{"formula": "Sc₂MnGa₃", "sg": "Fmmm, orthorhombic", "xc": "r²SCAN", "unit-cell volume [Å³]": 841.9, "number of formula units Z": 8}
{"formula": "AlPd₂Cu", "sg": "P4/mmm, tetragonal", "xc": "PBEsol", "volume of the conventional unit cell (4 atoms) [Å³]": 53.63, "volume per atom [Å³]": 13.41}
{"formula": "CsAgSiC", "sg": "Ama2, orthorhombic", "xc": "AM05", "remark": "doubtful: it relaxed to a cell whose proportions differ from the given one's by over 8%", "unit cell volume [Å³]": 626.3, "number of atoms in the cell": 16, "volume per atom [Å³]": 39.14}
{"formula": "Mg₂CdS₃", "sg": "Cc, monoclinic", "xc": "CHGNet 0.3.0 (machine-learned potential)", "cell volume (Z = 4) [Å³]": 580.0, "volume per atom [Å³]": 24.17}
{"formula": "Fr₂KCl₃", "sg": "P3̄m1, trigonal", "xc": "PBEsol", "unit cell volume (Z = 2) [Å³]": 465.7}
{"formula": "ordered Mg₀.₅Zn₀.₅S₀.₈₇₅Se₀.₁₂₅", "sg": "P3m1, trigonal", "xc": "PBEsol", "cell volume V [Å³]": 339.7, "number of atoms in the cell": 16, "volume per atom [Å³]": 21.23}
{"formula": "ZrBi", "sg": "P6₃/mmc, hexagonal", "xc": "LDA", "unit cell volume (Z = 4) [Å³]": 203.5}
{"formula": "SnCSi", "sg": "Cm", "xc": "PET-MAD-S 1.6 (machine-learned potential)", "unit cell volume (12 atoms) [Å³]": 214.2}
{"formula": "Mg₂Rh₁₂P₇", "sg": "P6̄, hexagonal", "xc": "r²SCAN", "unit cell volume (21 atoms) [Å³]": 293.2, "volume per atom [Å³]": 13.96}
{"formula": "K3U4O12", "sg": "Im-3m", "xc": "r2SCAN+rVV10", "volume of the conventional unit cell [Å³]": 614.8, "number of atoms in the cell": 38}
{"formula": "Nb₂V₃Mo", "sg": "R3̄m, rhombohedral", "xc": "r²SCAN", "unit-cell volume (hexagonal axes, Z = 3) [Å³]": 280.7}
{"formula": "L11 PtPd", "sg": "R3̄m, rhombohedral", "xc": "r²SCAN", "volume of the unit cell (hexagonal axes, 6 atoms) [Å³]": 90.34, "volume per atom [Å³]": 15.06}
{"formula": "Ti₂PSe", "sg": "P6̄m2, hexagonal", "xc": "r²SCAN", "unit-cell volume (Z = 1) [Å³]": 66.88}
{"formula": "ordered In₀.₂₅Ga₀.₇₅Te₀.₂₅Se₀.₅S₀.₂₅", "sg": "Pm, monoclinic", "xc": "rev-vdW-DF2", "unit cell volume (8 atoms) [Å³]": 217.4, "volume per atom [Å³]": 27.17}
{"formula": "LaNiGe", "sg": "P4/nmm", "xc": "PBEsol", "unit cell volume (Z = 2) [Å³]": 120.8}
{"formula": "Ti3Zn2Cd", "sg": "Cmmm", "xc": "PBEsol", "unit cell volume (12 atoms) [Å³]": 190.6}
{"formula": "CuGaCl₄", "sg": "P4̄2c, tetragonal", "xc": "r2SCAN+rVV10", "cell volume [Å³]": 282.8, "number of formula units Z": 2}
{"formula": "SrRuRhP2", "sg": "I-4m2", "xc": "PBEsol", "unit cell volume [Å³]": 179.4, "number of formula units Z": 2}
{"formula": "Y₆Cu₄AgAu", "sg": "I4/mmm, tetragonal", "xc": "r²SCAN", "unit cell volume (24 atoms) [Å³]": 519.6}
{"formula": "Ba₂FePbS₆", "sg": "P4/mmm, tetragonal", "xc": "r²SCAN", "cell volume V (10 atoms) [Å³]": 250.0, "volume per atom [Å³]": 25.00}
{"formula": "Ga₅BAsSb₅", "sg": "Pmm2, orthorhombic", "xc": "PET-OMat-S (machine-learned potential)", "volume of the unit cell (12 atoms) [Å³]": 322.0}
{"formula": "In₃NAs₂", "sg": "P3m1, trigonal", "xc": "PBEsol", "cell volume (12 atoms) [Å³]": 282.4}
{"formula": "HgHfF₆", "sg": "R3̄, rhombohedral", "xc": "r2SCAN+rVV10", "unit cell volume (hexagonal axes, Z = 3) [Å³]": 362.9}
{"formula": "MgScRhPd", "sg": "F-43m", "xc": "PET-MAD-S 1.6 (machine-learned potential)", "cell volume V [Å³]": 256.6, "number of atoms in the cell": 16}